Computed values

Calculations on InNbO3 in R-3 with r²SCAN+SOC (remark: The undoped crystal's own electrons and holes change the coefficient by 10 μV/K or more up to 10¹⁸ per cm³ at 900 K, and the second set's often at heavier doping and lower temperature too. Those values hang on the gap, and on giving electrons and holes the same relaxation time. r2SCAN usually makes a gap too narrow. HSE06 gives these bands a gap of 1.53 eV) yield an intrinsic carrier conc. (T = 600 K) of 5.6e+15 per cm³ and an intrinsic carrier conc. (T = 900 K) of 3.4e+17 per cm³.